First-principles data

When Ca4Bi6O13 [Amm2] is calculated with r2SCAN, the constant-volume heat capacity at 50 K is 120 J/(mol K), the constant-volume heat capacity at 100 K is 255 J/(mol K), the constant-volume heat capacity at 200 K is 416 J/(mol K), the constant-volume heat capacity at 298 K is 488 J/(mol K), the constant-volume heat capacity at 600 K is 547 J/(mol K) and the constant-volume heat capacity at 1000 K is 564 J/(mol K). When Ca4Bi6O13 (Amm2) is measured, the heat capacity is 504.1 J/(mol K) (298.15 K).
We ran r2SCAN on Y2O3 [R-3c] and found that its constant-volume heat capacity at 50 K is 13.0 J/(mol K), its constant-volume heat capacity at 100 K is 41.5 J/(mol K), its constant-volume heat capacity at 200 K is 83.0 J/(mol K), its constant-volume heat capacity at 298 K is 101.5 J/(mol K), its constant-volume heat capacity at 600 K is 118.0 J/(mol K) and its constant-volume heat capacity at 1000 K is 122.0 J/(mol K). Experiment gives Y2O3 (bixbyite, Ia-3) a heat capacity of 102 J/(mol K) (300 K).
When YCuOTe [P4/nmm] is calculated with r2SCAN, the constant-volume heat capacity at 50 K is 34.4 J/(mol K), the constant-volume heat capacity at 100 K is 60.4 J/(mol K), the constant-volume heat capacity at 200 K is 82.0 J/(mol K), the constant-volume heat capacity at 298 K is 90.4 J/(mol K), the constant-volume heat capacity at 600 K is 97.2 J/(mol K) and the constant-volume heat capacity at 1000 K is 98.8 J/(mol K).
When Ga₅P₃Te₃ [No. 25] is calculated with r2SCAN+rVV10, the constant-volume heat capacity at 50 K is 82 J/(mol K), the constant-volume heat capacity at 100 K is 158 J/(mol K), the constant-volume heat capacity at 200 K is 228 J/(mol K), the constant-volume heat capacity at 298 K is 251 J/(mol K), the constant-volume heat capacity at 600 K is 268 J/(mol K) and the constant-volume heat capacity at 1000 K is 272 J/(mol K).
When CoNi8 [I4/mmm] is calculated with r2SCAN, the constant-volume heat capacity at 50 K is 27.9 J/(mol K), the constant-volume heat capacity at 100 K is 109.8 J/(mol K), the constant-volume heat capacity at 200 K is 183.6 J/(mol K), the constant-volume heat capacity at 298 K is 204.3 J/(mol K), the constant-volume heat capacity at 600 K is 219.6 J/(mol K) and the constant-volume heat capacity at 1000 K is 222.3 J/(mol K).
When the barium gadolinium copper telluride BaGdCuTe₃ [No. 63] is calculated with r2SCAN+rVV10, the constant-volume heat capacity at 50 K is 82.2 J/(mol K), the constant-volume heat capacity at 100 K is 125.4 J/(mol K), the constant-volume heat capacity at 200 K is 142.8 J/(mol K), the constant-volume heat capacity at 298 K is 146.4 J/(mol K), the constant-volume heat capacity at 600 K is 148.8 J/(mol K) and the constant-volume heat capacity at 1000 K is 149.4 J/(mol K).
When magnesium chromate (MgCrO4) [No. 63] is calculated with r2SCAN, the constant-volume heat capacity at 50 K is 12.0 J/(mol K), the constant-volume heat capacity at 100 K is 40.8 J/(mol K), the constant-volume heat capacity at 200 K is 82.8 J/(mol K), the constant-volume heat capacity at 298 K is 105.0 J/(mol K), the constant-volume heat capacity at 600 K is 133.2 J/(mol K) and the constant-volume heat capacity at 1000 K is 142.8 J/(mol K).
When the calcium magnesium manganese selenide Ca₂MgMnSe₄ [No. 10] is calculated with r2SCAN, the constant-volume heat capacity at 50 K is 64.0 J/(mol K), the constant-volume heat capacity at 100 K is 137.6 J/(mol K), the constant-volume heat capacity at 200 K is 180.0 J/(mol K), the constant-volume heat capacity at 298 K is 190.4 J/(mol K), the constant-volume heat capacity at 600 K is 197.6 J/(mol K) and the constant-volume heat capacity at 1000 K is 198.4 J/(mol K).
When the potassium bismuth oxide K₃BiO₄ [No. 2] is calculated with r2SCAN, the constant-volume heat capacity at 50 K is 52.0 J/(mol K), the constant-volume heat capacity at 100 K is 107.2 J/(mol K), the constant-volume heat capacity at 200 K is 153.6 J/(mol K), the constant-volume heat capacity at 298 K is 173.6 J/(mol K), the constant-volume heat capacity at 600 K is 192.0 J/(mol K) and the constant-volume heat capacity at 1000 K is 196.8 J/(mol K).
When the vanadium iron silicide V₄Fe₂Si₅ [No. 72] is calculated with r2SCAN, the constant-volume heat capacity at 50 K is 22 J/(mol K), the constant-volume heat capacity at 100 K is 98 J/(mol K), the constant-volume heat capacity at 200 K is 195 J/(mol K), the constant-volume heat capacity at 298 K is 232 J/(mol K), the constant-volume heat capacity at 600 K is 263 J/(mol K) and the constant-volume heat capacity at 1000 K is 271 J/(mol K).
When the manganese gallium boride MnGaB [No. 65] is calculated with r2SCAN, the constant-volume heat capacity at 50 K is 11.4 J/(mol K), the constant-volume heat capacity at 100 K is 30.0 J/(mol K), the constant-volume heat capacity at 200 K is 49.8 J/(mol K), the constant-volume heat capacity at 298 K is 59.7 J/(mol K), the constant-volume heat capacity at 600 K is 69.9 J/(mol K) and the constant-volume heat capacity at 1000 K is 72.9 J/(mol K).
We ran r2SCAN on BiScO3 [R3c] and found that its constant-volume heat capacity at 50 K is 20.5 J/(mol K), its constant-volume heat capacity at 100 K is 46.0 J/(mol K), its constant-volume heat capacity at 200 K is 84.0 J/(mol K), its constant-volume heat capacity at 298 K is 102.0 J/(mol K), its constant-volume heat capacity at 600 K is 118.0 J/(mol K) and its constant-volume heat capacity at 1000 K is 122.0 J/(mol K).
When FeUO4 [Pca21] is calculated with r2SCAN+U, the constant-volume heat capacity at 50 K is 19.8 J/(mol K), the constant-volume heat capacity at 100 K is 54.6 J/(mol K), the constant-volume heat capacity at 200 K is 101.4 J/(mol K), the constant-volume heat capacity at 298 K is 122.4 J/(mol K), the constant-volume heat capacity at 600 K is 141.6 J/(mol K) and the constant-volume heat capacity at 1000 K is 146.4 J/(mol K).
We ran r2SCAN on the sodium erbium sulfide NaErS₂ [No. 166] and found that its constant-volume heat capacity at 50 K is 24.4 J/(mol K), its constant-volume heat capacity at 100 K is 58.8 J/(mol K), its constant-volume heat capacity at 200 K is 85.6 J/(mol K), its constant-volume heat capacity at 298 K is 92.8 J/(mol K), its constant-volume heat capacity at 600 K is 98.0 J/(mol K) and its constant-volume heat capacity at 1000 K is 99.2 J/(mol K).
When the nickel silicide Ni₅Si [No. 65] is calculated with r2SCAN, the constant-volume heat capacity at 50 K is 19.2 J/(mol K), the constant-volume heat capacity at 100 K is 69.6 J/(mol K), the constant-volume heat capacity at 200 K is 119.4 J/(mol K), the constant-volume heat capacity at 298 K is 135.0 J/(mol K), the constant-volume heat capacity at 600 K is 145.8 J/(mol K) and the constant-volume heat capacity at 1000 K is 148.2 J/(mol K).
We ran r2SCAN+U on the strontium nickel vanadium oxide SrNi₂V₂O₈ [No. 148] and found that its constant-volume heat capacity at 50 K is 43 J/(mol K), its constant-volume heat capacity at 100 K is 109 J/(mol K), its constant-volume heat capacity at 200 K is 198 J/(mol K), its constant-volume heat capacity at 298 K is 243 J/(mol K), its constant-volume heat capacity at 600 K is 296 J/(mol K) and its constant-volume heat capacity at 1000 K is 313 J/(mol K).